Simulation summary

Calculations on ZrSe2O6 in No. 164 ((0001) in-plane biaxial strain of -3%) with MACE-MPA-0+D3(BJ) (machine-learned potential) yield a volume per atom of 16.0 A^3/atom.
With PET-OMAD-S (machine-learned potential), we obtain for Ga2AlP2Sb in No. 8 ((100) in-plane biaxial strain of -1%) a volume per atom of 22.3 A^3/atom.
Calculations on Os2Ca2SiGeC in No. 8 with SCAN+rVV10 yield a volume per atom of 17.5 A^3/atom.
With r²SCAN+rVV10, we obtain for Tl4Si2Te5Se in No. 4 a volume per atom of 31.8 A^3/atom.
Calculations on Ru4ZrHf3 in No. 47 with r2SCAN meta-GGA yield a volume per atom of 17.0 A^3/atom.
With DFT (PBEsol), we obtain for NaLiSeO4 in F-43m a volume per atom of 18.5 A^3/atom.
Calculations on Ga2Ir2La in No. 129 with HSEsol yield a volume per atom of 18.4 A^3/atom.
With PET-OMat-S (machine-learned potential), we obtain for CuRh2W in No. 139 a volume per atom of 13.9 A^3/atom.